{"compound": "hexagonal DyCo4B", "space_group": "P6/mmm, No. 191", "method": "DFT-r2SCAN", "unscreened free-carrier plasma energy ħω_p [eV]": 3.28, "lowest of the three principal unscreened plasma energies [eV]": 2.77, "lowest plasmon frequency [eV]": 15.69, "LSPR quality factor −ε′/ε″ (λ = 633 nm)": 0.26, "percentage of solar radiation absorbed by an opaque slab [%]": 38, "T_vis of a 10 nm film [%]": 22}
{"compound": "tetragonal Y2MgIr4Ga3", "space_group": "P-4m2, No. 115", "method": "DFT-r2SCAN", "unscreened free-carrier plasma energy ħω_p [eV]": 3.90, "lowest of the three principal unscreened plasma energies [eV]": 3.47, "lowest plasmon frequency [eV]": 15.08, "percentage of solar radiation absorbed by an opaque slab [%]": 43, "T_vis of a 10 nm film [%]": 21, "hyperbolic bandwidth [eV]": 0.00}
{"compound": "monoclinic CaMgZn11", "space_group": "C2/m, No. 12", "method": "DFT-r2SCAN", "unscreened free-carrier plasma energy ħω_p [eV]": 5.83, "lowest of the three principal unscreened plasma energies [eV]": 5.19, "lowest plasmon frequency [eV]": 11.63, "LSPR quality factor −ε′/ε″ (λ = 633 nm)": 0.78, "percentage of solar radiation absorbed by an opaque slab [%]": 23, "T_vis of a 10 nm film [%]": 13}
{"compound": "Sc2Co2Ge", "space_group": "Immm", "method": "DFT-r2SCAN", "unscreened free-carrier plasma energy ħω_p [eV]": 3.30, "lowest of the three principal unscreened plasma energies [eV]": 1.86, "lowest plasmon frequency [eV]": 14.98, "percentage of solar radiation absorbed by an opaque slab [%]": 45, "T_vis of a 10 nm film [%]": 23, "hyperbolic bandwidth [eV]": 0.23}
{"compound": "rhombohedral Pd4Zn3In", "space_group": "R-3m, No. 166", "method": "DFT-r2SCAN", "unscreened free-carrier plasma energy ħω_p [eV]": 7.16, "lowest of the three principal unscreened plasma energies [eV]": 7.06, "lowest plasmon frequency [eV]": 11.68, "LSPR quality factor −ε′/ε″ (λ = 633 nm)": 1.4, "percentage of solar radiation absorbed by an opaque slab [%]": 27, "T_vis of a 10 nm film [%]": 50}
{"compound": "tetragonal LaPdCuSi2", "space_group": "I-4m2, No. 119", "method": "DFT-r2SCAN", "unscreened free-carrier plasma energy ħω_p [eV]": 5.39, "lowest of the three principal unscreened plasma energies [eV]": 4.95, "lowest plasmon frequency [eV]": 14.34, "LSPR quality factor −ε′/ε″ (λ = 633 nm)": 0.02, "percentage of solar radiation absorbed by an opaque slab [%]": 45, "T_vis of a 10 nm film [%]": 35}
{"compound": "tetragonal In5Al", "space_group": "P4/mmm, No. 123", "method": "DFT-r2SCAN", "unscreened free-carrier plasma energy ħω_p [eV]": 9.48, "lowest of the three principal unscreened plasma energies [eV]": 8.85, "lowest plasmon frequency [eV]": 11.45, "LSPR quality factor −ε′/ε″ (λ = 633 nm)": 3.4, "percentage of solar radiation absorbed by an opaque slab [%]": 8, "T_vis of a 10 nm film [%]": 13}
{"compound": "tetragonal Rh3ZnGa2", "space_group": "P4/mmm, No. 123", "method": "DFT-r2SCAN", "unscreened free-carrier plasma energy ħω_p [eV]": 5.04, "lowest of the three principal unscreened plasma energies [eV]": 4.84, "lowest plasmon frequency [eV]": 19.49, "percentage of solar radiation absorbed by an opaque slab [%]": 46, "T_vis of a 10 nm film [%]": 26, "hyperbolic bandwidth [eV]": 0.00}
{"compound": "monoclinic Y6As2TeSe3", "space_group": "C2/m, No. 12", "method": "r2SCAN+rVV10", "unscreened free-carrier plasma energy ħω_p [eV]": 3.49, "lowest of the three principal unscreened plasma energies [eV]": 2.93, "lowest plasmon frequency [eV]": 1.96, "width of the transparent window on the high-energy side of the plasmon [eV]": 0.00, "LSPR quality factor −ε′/ε″ (λ = 633 nm)": 0.04, "percentage of solar radiation absorbed by an opaque slab [%]": 49}
{"compound": "tetragonal ZrPd14Au", "space_group": "P4/mmm, No. 123", "method": "DFT-r2SCAN", "unscreened free-carrier plasma energy ħω_p [eV]": 4.42, "lowest of the three principal unscreened plasma energies [eV]": 3.86, "lowest plasmon frequency [eV]": 8.23, "LSPR quality factor −ε′/ε″ (λ = 633 nm)": 0.62, "percentage of solar radiation absorbed by an opaque slab [%]": 31, "T_vis of a 10 nm film [%]": 24}
{"compound": "tetragonal MgInGa2", "space_group": "P4/mmm, No. 123", "method": "DFT-r2SCAN", "unscreened free-carrier plasma energy ħω_p [eV]": 9.59, "lowest of the three principal unscreened plasma energies [eV]": 9.42, "lowest plasmon frequency [eV]": 12.68, "LSPR quality factor −ε′/ε″ (λ = 633 nm)": 2.1, "percentage of solar radiation absorbed by an opaque slab [%]": 12, "T_vis of a 10 nm film [%]": 13}
{"compound": "triclinic Ag2PSe5", "space_group": "P1, No. 1", "method": "r2SCAN+rVV10", "unscreened free-carrier plasma energy ħω_p [eV]": 2.23, "lowest of the three principal unscreened plasma energies [eV]": 1.24, "lowest plasmon frequency [eV]": 16.91, "percentage of solar radiation absorbed by an opaque slab [%]": 68, "T_vis of a 10 nm film [%]": 48, "hyperbolic bandwidth [eV]": 0.22}
{"compound": "tetragonal Ti3NbNi12", "space_group": "P4/mmm, No. 123", "method": "DFT-r2SCAN", "unscreened free-carrier plasma energy ħω_p [eV]": 2.61, "lowest of the three principal unscreened plasma energies [eV]": 1.99, "lowest plasmon frequency [eV]": 13.38, "percentage of solar radiation absorbed by an opaque slab [%]": 37, "T_vis of a 10 nm film [%]": 9, "hyperbolic bandwidth [eV]": 0.00}
{"compound": "Sc2RuCuGa4", "space_group": "Amm2", "method": "DFT-r2SCAN", "unscreened free-carrier plasma energy ħω_p [eV]": 3.75, "lowest of the three principal unscreened plasma energies [eV]": 2.84, "lowest plasmon frequency [eV]": 14.70, "percentage of solar radiation absorbed by an opaque slab [%]": 44, "T_vis of a 10 nm film [%]": 24, "hyperbolic bandwidth [eV]": 0.00}
{"compound": "tetragonal Mo2Co", "space_group": "I4/mcm, No. 140", "method": "DFT-r2SCAN", "unscreened free-carrier plasma energy ħω_p [eV]": 3.56, "lowest of the three principal unscreened plasma energies [eV]": 3.38, "lowest plasmon frequency [eV]": 10.33, "percentage of solar radiation absorbed by an opaque slab [%]": 37, "T_vis of a 10 nm film [%]": 12, "hyperbolic bandwidth [eV]": 0.00}
{"compound": "hexagonal ScPdGe", "space_group": "P-6m2, No. 187", "method": "DFT-r2SCAN", "unscreened free-carrier plasma energy ħω_p [eV]": 4.77, "lowest of the three principal unscreened plasma energies [eV]": 3.73, "lowest plasmon frequency [eV]": 11.06, "percentage of solar radiation absorbed by an opaque slab [%]": 45, "T_vis of a 10 nm film [%]": 28, "hyperbolic bandwidth [eV]": 0.10}
{"compound": "Mn4AuAlC2", "space_group": "P-6m2", "method": "DFT-r2SCAN", "unscreened free-carrier plasma energy ħω_p [eV]": 1.55, "lowest of the three principal unscreened plasma energies [eV]": 1.48, "lowest plasmon frequency [eV]": 12.35, "LSPR quality factor −ε′/ε″ (λ = 633 nm)": 0.02, "percentage of solar radiation absorbed by an opaque slab [%]": 43, "T_vis of a 10 nm film [%]": 23}
{"compound": "cubic ScNiPtAl", "space_group": "F-43m, No. 216", "method": "DFT-r2SCAN", "unscreened free-carrier plasma energy ħω_p [eV]": 3.51, "lowest plasmon frequency [eV]": 15.14, "LSPR quality factor −ε′/ε″ (λ = 633 nm)": 0.37, "percentage of solar radiation absorbed by an opaque slab [%]": 41, "T_vis of a 10 nm film [%]": 44, "average interband dielectric loss factor ε″ over the 800–2500 nm band": 51}
{"compound": "tetragonal BaGa2Sn6", "space_group": "P4/mmm, No. 123", "method": "DFT-r2SCAN", "unscreened free-carrier plasma energy ħω_p [eV]": 5.27, "lowest of the three principal unscreened plasma energies [eV]": 4.43, "lowest plasmon frequency [eV]": 12.30, "LSPR quality factor −ε′/ε″ (λ = 633 nm)": 0.65, "percentage of solar radiation absorbed by an opaque slab [%]": 24, "T_vis of a 10 nm film [%]": 10}
{"compound": "LaNiRhGaSb", "space_group": "P4/nmm", "method": "DFT-r2SCAN", "unscreened free-carrier plasma energy ħω_p [eV]": 3.26, "lowest of the three principal unscreened plasma energies [eV]": 2.67, "lowest plasmon frequency [eV]": 13.64, "LSPR quality factor −ε′/ε″ (λ = 633 nm)": 0.04, "percentage of solar radiation absorbed by an opaque slab [%]": 47, "T_vis of a 10 nm film [%]": 31}
{"compound": "PbTcO3", "space_group": "Fd-3m", "method": "DFT-r2SCAN", "unscreened free-carrier plasma energy ħω_p [eV]": 2.38, "lowest plasmon frequency [eV]": 10.80, "percentage of solar radiation absorbed by an opaque slab [%]": 68, "T_vis of a 10 nm film [%]": 72, "average interband dielectric loss factor ε″ over the 800–2500 nm band": 9.2}
{"compound": "tetragonal FeNiAs", "space_group": "P4/nmm, No. 129", "method": "DFT-r2SCAN", "unscreened free-carrier plasma energy ħω_p [eV]": 5.67, "lowest of the three principal unscreened plasma energies [eV]": 4.55, "lowest plasmon frequency [eV]": 18.90, "percentage of solar radiation absorbed by an opaque slab [%]": 41, "T_vis of a 10 nm film [%]": 24, "hyperbolic bandwidth [eV]": 0.00}
{"compound": "monoclinic BaPd8P2", "space_group": "C2/m, No. 12", "method": "DFT-r2SCAN", "unscreened free-carrier plasma energy ħω_p [eV]": 3.61, "lowest of the three principal unscreened plasma energies [eV]": 2.58, "LSPR quality factor −ε′/ε″ (λ = 633 nm)": 0.06, "percentage of solar radiation absorbed by an opaque slab [%]": 42, "T_vis of a 10 nm film [%]": 25, "hyperbolic bandwidth [eV]": 0.00}
{"compound": "Zr6PtAs2", "space_group": "P-62m", "method": "DFT-r2SCAN", "unscreened free-carrier plasma energy ħω_p [eV]": 3.24, "lowest of the three principal unscreened plasma energies [eV]": 2.25, "lowest plasmon frequency [eV]": 17.91, "LSPR quality factor −ε′/ε″ (λ = 633 nm)": 0.07, "percentage of solar radiation absorbed by an opaque slab [%]": 42, "T_vis of a 10 nm film [%]": 21}